Calculated properties

Crystal	Symmetry	System	Theory	Remark	Energy of cleavage [J/m²]
monoclinic HfSSe	P2_1/m, #11	nanosheet, 2L	PBE+D3(BJ)	-	0.41
Ga2SeS	Cm	sheet, 2 layers	r2SCAN+D3(BJ)	-	0.26
rhombohedral GeBiSbTe4	R3m, #160	nanosheet, 2L	DFT (LDA)	-	0.28
monoclinic ZrSn2PtSe8	P2/m, #10	nanosheet, 2L	PET-MAD-S 1.6+D3(BJ) (machine-learned potential)	-	0.33
orthorhombic lead(II) oxide	Pmn2_1, #31	nanosheet, 3L	DFT (LDA)	doubtful	0.33
hexagonal boron nitride	P-6m2, #187	nanosheet, 2L	DFT (LDA)	-	0.34
rhombohedral BiSbTe3	R3m, #160	nanosheet, 2L	r2SCAN+rVV10	doubtful: it includes the strain energy of another functional's geometry	0.27
rhombohedral MgSiTe3	R3m, #160	nanosheet, 2L	rVV10	-	0.39